Calculated properties

* ScSb5Se3Te6 (space group Cm): HSE06+D3 unit cell volume (Z = 2) 906.7 Å³
* CdVO3 (space group Pnma): r2SCAN+U unit cell volume (20 atoms) 268.8 Å³
* MgRhF6 (space group P3): DFT (r2SCAN) conventional cell volume 290.1 Å³, number of formula units Z 3
* Ga2NAs (space group P-4m2): PET-OMat-S+D3(BJ) (machine-learned potential) cell volume V (Z = 1) 66.46 Å³, volume per atom 16.61 Å³
* Pb2SnSTe2 (space group P3m1): DFT (LDA) cell volume (6 atoms) 174.7 Å³, volume per atom 29.12 Å³
* chalcopyrite AgAlTe2: r2SCAN+SOC conventional cell volume 491.9 Å³, number of atoms in the cell 16
* MgCu2-type LaAl2: DFT-PBE conventional cell volume (Z = 8) 541.2 Å³
* Cd2OF2 (space group P-4m2): rev-vdW-DF2 volume of the unit cell 73.70 Å³, number of formula units Z 1
* cotunnite-type BaH2: DFT (r2SCAN) unit cell volume 221.1 Å³, number of formula units Z 4, volume per atom 18.43 Å³
* BaCaMnO4 (space group Fmm2): PET-OMat-S (machine-learned potential) cell volume (Z = 4) 391.1 Å³, volume per atom 13.97 Å³
* La3Zn2Al (space group P4/mmm): SevenNet-l3i5 (machine-learned potential) unit cell volume 161.1 Å³, number of formula units Z 1
* TaWAs2 (space group Pmm2): PET-OMat-S (machine-learned potential) unit cell volume (4 atoms) 67.99 Å³, volume per atom 17.00 Å³
* MgAs2P2 (space group P21/c): PET-OMat-S (machine-learned potential) unit cell volume (Z = 2) 220.1 Å³
* Cr2Rh3Zn (space group P4/mmm): DFT (r2SCAN) conventional cell volume (6 atoms) 81.30 Å³, volume per atom 13.55 Å³
* Ba3Y (space group Fm-3m): rMS-RPBEl unit cell volume (16 atoms) 867.9 Å³
* BeCu2GeS4 (space group C2): SevenNet-0 (machine-learned potential) unit cell volume (16 atoms) 280.0 Å³, volume per atom 17.50 Å³
* Zr2TiMoZn2 (space group Cmmm): SevenNet-0 (machine-learned potential) unit-cell volume 212.4 Å³, number of formula units Z 2
* FeS (space group P63/mmc): DFT-PBEsol volume of the conventional unit cell (Z = 2) 47.00 Å³
* Pb3Hg2S4Te (space group R3m): DFT (r2SCAN) unit-cell volume (hexagonal axes) 773.2 Å³, number of formula units Z 3
* CuAlI4 (space group C2/m): PBE+D3(BJ) cell volume 366.6 Å³, number of atoms in the cell 12
* GeSiPAs (space group R3m): rev-vdW-DF2 cell volume V (hexagonal axes, 12 atoms) 253.7 Å³, volume per atom 21.14 Å³
* Ru6ZnSi5 (space group Immm): DFT (r2SCAN) cell volume V (24 atoms) 298.6 Å³
* In2SSe2 (space group C2/m): rVV10 unit-cell volume (Z = 4) 561.6 Å³
* Hg4S2SeTe (space group P3m1): Stillinger-Weber (force field) volume of the unit cell 221.8 Å³, number of formula units Z 1